Calculations on PtBaF (#166) (at a temperature of 600 K) with r2SCAN yield a frequency below which heat is carried in 100 nm grains (50%) of 54 cm-1 and a frequency below which heat is carried in 100 nm grains (90%) of 108 cm-1. Calculations on Mn<sub>3</sub>Hg<sub>2</sub>O<sub>8</sub> (#12) with r²SCAN+U shifted to the HSE06 gap yield an onset of direct absorption at 1 per μm of 2.86 eV, a computed onset above band gap of 0.17 eV, an onset of direct absorption at 10 per μm of 3.39 eV, a direct absorption at 589 nm of 0.00 per μm and an efficiency of an ideal solar cell 0.5 μm thick by direct absorption of 5.9 %. With r²SCAN+rVV10 with HSE06 band edges, we obtain for Nd on Zn's site in ZnBr2 (I41/acd) (remark: 4f levels left out) a transition level above valence band (+1/0) of 3.52 eV and a transition level below conduction band (+1/0) of 0.99 eV. With r2SCAN, we obtain for GaIn<sub>2</sub>Zn (#123) a field gradient Vzz (Zn) of -0.68 ×10²¹ V/m², a field gradient's asymmetry (Zn) of 0.00, a quadrupole coupling size (Zn) of 1.99 MHz, a highest NQR line (Zn) of 0.598 MHz, a field gradient Vzz (Ga) of -0.57 ×10²¹ V/m² and a field gradient's asymmetry (Ga) of 0.00. With r2SCAN, we obtain for Au6AlSn (C2/m) a field gradient Vzz (Al) of -3.84 ×10²¹ V/m², a field gradient's asymmetry (Al) of 0.26, a quadrupole coupling size (Al) of 13.6 MHz, a highest NQR line (Al) of 4.03 MHz, a field gradient Vzz (Sn) of -8.15 ×10²¹ V/m² and a field gradient's asymmetry (Sn) of 0.11. Calculations on Ga substituting for Al in AlZn<sub>2</sub>NO<sub>2</sub> (#36) (1-in-6 replacement) with r²SCAN0 yield a computed widest gap near the Fermi level of 4.202 eV and a computed gap between filled and empty levels of 4.202 eV. With r2SCAN, we obtain for Ga<sub>4</sub>CuIr<sub>3</sub>Y<sub>2</sub> (#115) a wavelength (dip in reflectance) of 540 nm and a reflectance (dip in reflectance) of 49 %. Calculations on Pd6In2B (P4/mmm) with r2SCAN yield a volume of 15.3 Å³/atom.